Simulation summary

compound & space group & experiment & functional & remark & result \\
\hline
Sr2CuO2Br2 & I4/mmm & - & r2SCAN+U+rVV10 & - & energy above hull (E_hull) 0.0 meV atom⁻¹; ρ_calc 5.27 g cm⁻³ \\
AgPbPuCl6 & P4_2nm & - & r2SCAN+U & - & energy above hull (E_hull) 40 meV atom⁻¹; ρ_calc 4.71 g cm⁻³ \\
CsAgMnBr4 & P2_1/m & - & r2SCAN+U+rVV10 & - & energy above hull (E_hull) 66 meV atom⁻¹; ρ_calc 4.54 g cm⁻³ \\
Rb2Ho2HfS6 & C2/m & - & r2SCAN+rVV10 & 4f levels left out & energy above hull (E_hull) 0.0 meV atom⁻¹; ρ_calc 4.78 g cm⁻³ \\
Cs4PbNp3O12 & Im-3m & - & DFT (r2SCAN) & - & energy above hull (E_hull) 22 meV atom⁻¹; cohesive energy 5.26 eV atom⁻¹; ρ_calc 7.83 g cm⁻³; formation energy E_f calculated with spin–orbit coupling (SOC) -2.635 eV atom⁻¹ \\
Tl3DyBi2Se6 & C2/m & - & r2SCAN+rVV10 & 4f levels left out & energy above hull (E_hull) 3 meV atom⁻¹; ρ_calc 7.91 g cm⁻³; formation energy E_f calculated with spin–orbit coupling (SOC) -0.801 eV atom⁻¹ \\
Ca2NH & Fd-3m & - & DFT (r2SCAN) & - & energy above hull (E_hull) 0.0 meV atom⁻¹; cohesive energy 3.77 eV atom⁻¹; ρ_calc 2.48 g cm⁻³ \\
cobalt orthosilicate (Co2SiO4) & Imma & density 5.05 g/cm³ (beta (modified spinel)) & r2SCAN+U & - & energy above hull (E_hull) 23 meV atom⁻¹; ρ_calc 5.03 g cm⁻³ \\
Sr2AcAlO5 & I4/mcm & - & DFT (r2SCAN) & - & energy above hull (E_hull) 6 meV atom⁻¹; cohesive energy 6.08 eV atom⁻¹; ρ_calc 6.52 g cm⁻³; formation energy E_f calculated with spin–orbit coupling (SOC) -3.312 eV atom⁻¹ \\
Cs2Au2Hg & C2/c & - & DFT (r2SCAN) & - & energy above hull (E_hull) 23 meV atom⁻¹; cohesive energy 2.05 eV atom⁻¹; ρ_calc 7.83 g cm⁻³; formation energy E_f calculated with spin–orbit coupling (SOC) -0.285 eV atom⁻¹ \\
CaMnF4 & I4/mcm & - & r2SCAN+U & - & energy above hull (E_hull) 24 meV atom⁻¹; ρ_calc 3.73 g cm⁻³ \\
C11H9F2N3O & P-1 & - & r2SCAN+rVV10 & - & energy above hull (E_hull) 327 meV atom⁻¹; cohesive energy 5.03 eV atom⁻¹; ρ_calc 1.59 g cm⁻³ \\
CaPaNb2O8 & I-4 & - & DFT (r2SCAN) & - & energy above hull (E_hull) 41 meV atom⁻¹; cohesive energy 6.96 eV atom⁻¹; ρ_calc 6.28 g cm⁻³; formation energy E_f calculated with spin–orbit coupling (SOC) -3.286 eV atom⁻¹ \\
SrF4 & C2/m & - & DFT (r2SCAN) & - & energy above hull (E_hull) 78 meV atom⁻¹; cohesive energy 3.55 eV atom⁻¹; ρ_calc 3.96 g cm⁻³ \\
C13H6F4I2N2S & P-1 & - & r2SCAN+rVV10 & - & energy above hull (E_hull) 317 meV atom⁻¹; cohesive energy 5.00 eV atom⁻¹; ρ_calc 2.41 g cm⁻³; formation energy E_f calculated with spin–orbit coupling (SOC) -0.237 eV atom⁻¹ \\
MgS2O7 & P-1 & - & DFT (r2SCAN) & - & energy above hull (E_hull) 0.0 meV atom⁻¹; cohesive energy 4.54 eV atom⁻¹; ρ_calc 2.46 g cm⁻³ \\
Cs2Li2SnBr6 & C2/m & - & r2SCAN+rVV10 & - & energy above hull (E_hull) 66 meV atom⁻¹; cohesive energy 3.12 eV atom⁻¹; ρ_calc 3.73 g cm⁻³; formation energy E_f calculated with spin–orbit coupling (SOC) -1.551 eV atom⁻¹ \\
HoMoO4Cl & C2/m & - & DFT (r2SCAN) & 4f levels left out & energy above hull (E_hull) 0.0 meV atom⁻¹; ρ_calc 5.03 g cm⁻³ \\
Pb2AcPaS6 & R3 & - & r2SCAN+rVV10 & - & energy above hull (E_hull) 62 meV atom⁻¹; cohesive energy 5.02 eV atom⁻¹; ρ_calc 6.11 g cm⁻³; formation energy E_f calculated with spin–orbit coupling (SOC) -1.432 eV atom⁻¹ \\
MnInF4 & P-1 & - & r2SCAN+U & - & energy above hull (E_hull) 54 meV atom⁻¹; ρ_calc 5.35 g cm⁻³ \\
Sr4SeBr6 & P4_2/nmc & - & r2SCAN+rVV10 & - & energy above hull (E_hull) 50 meV atom⁻¹; cohesive energy 4.13 eV atom⁻¹; ρ_calc 3.97 g cm⁻³ \\
Li3Cd2AuO6 & C2/m & - & DFT (r2SCAN) & - & energy above hull (E_hull) 43 meV atom⁻¹; cohesive energy 3.53 eV atom⁻¹; ρ_calc 6.72 g cm⁻³; formation energy E_f calculated with spin–orbit coupling (SOC) -1.271 eV atom⁻¹ \\
K2PdSb2 & Cmcm & - & r2SCAN+rVV10 & - & energy above hull (E_hull) 0.0 meV atom⁻¹; cohesive energy 2.95 eV atom⁻¹; ρ_calc 4.44 g cm⁻³; formation energy E_f calculated with spin–orbit coupling (SOC) -0.569 eV atom⁻¹ \\
KHgPdF6 & C2 & - & DFT (r2SCAN) & - & energy above hull (E_hull) 68 meV atom⁻¹; cohesive energy 3.06 eV atom⁻¹; ρ_calc 4.78 g cm⁻³; formation energy E_f calculated with spin–orbit coupling (SOC) -1.868 eV atom⁻¹ \\